{"compound": "Pd₅Zn₂Al", "space_group": "Pbam", "method": "r2SCAN, for its lowest face", "surface energy [J m⁻²]": 1.48, "WF [eV]": 4.68}
{"compound": "Rb₂KAg₃P₂", "space_group": "R3̄m", "method": "r2SCAN + SOC", "r2SCAN+SOC band gap [eV]": 1.61}
{"compound": "Ni₃(AsO₄)₂ (trinickel bis(arsenate))", "space_group": "P1̄", "method": "DFT-HSE06", "largest unsigned sphere-projected magnetic moment among nickel sites [Bohr magnetons]": 1.73}
{"compound": "non-crystalline lanthanum-oxygen (40 at.% La and 60 at.% O)", "system": "lanthanum-site gold, mean over sites", "method": "DFT-HSE06", "remark": "this method failed its lab check; a learned potential made the glass", "defect U_eff, charge state -1 [eV]": -0.87}
{"compound": "KBiSeTe", "space_group": "R3m", "system": "(112̄0)-oriented surface, 4.4 Å film", "method": "GAM", "calculated minimum direct band gap [eV]": 1.826}
{"compound": "Co(BF4)F", "space_group": "C2/c", "method": "r2SCAN+U", "shear modulus μ [GPa]": 11.5, "tensile modulus [GPa]": 29.7, "Poisson coefficient": 0.30, "ρ [g cm⁻³]": 3.07, "inverse volume compressibility [GPa]": 23.9, "universal elastic anisotropy (AU)": 3.8}
{"compound": "Ba₂Nb₃WO₁₂", "space_group": "R3̄m", "method": "r2SCAN+U", "formation energy relative to the convex hull [meV/atom]": 120, "ρ [g cm⁻³]": 5.46}
{"compound": "La6Ir2O", "space_group": "P21/c", "method": "DFT-r2SCAN", "closest La–O contact distance [Å]": 2.52, "closest La–Ir contact distance [Å]": 2.80}
{"compound": "CaPdAuGe", "space_group": "P4/nmm", "method": "DFT-r2SCAN", "electron occupation of the 4p subshell per germanium atom": 3.2, "occupied Ge 4p band center relative to the Fermi level [eV]": -3.41}
{"compound": "brannerite-type MgV2O6", "space_group": "C2/m", "method": "GW (G₀W₀@r2SCAN)", "calculated direct band gap [eV]": 5.14, "quasiparticle residue at the top of the valence band": 0.73, "QP renormalization factor Z_CBM": 0.74}
{"compound": "Sc₂Ru", "space_group": "I4/mcm", "method": "r2SCAN+DMFT at 600 K with a fixed double counting, paramagnetic", "paramagnetic DMFT band gap [eV]": 0.0, "m*/m_band (DMFT)": 1.00, "linear specific-heat coefficient γ (DMFT, per f.u.) [mJ/(mol K²)]": 4.2, "maximum instantaneous local moment along a single axis (DMFT) [Bohr magnetons]": 1.40, "largest PM-state long-lived site magnetic moment along one axis calculated with DMFT [Bohr magnetons]": 0.00}
{"compound": "MgCuZn₃", "space_group": "Cmcm", "method": "DFT-r2SCAN", "CIELAB lightness L*": 91, "redness (a*)": 0.00, "yellowness (b*)": 1, "C* (CIELAB color)": 1}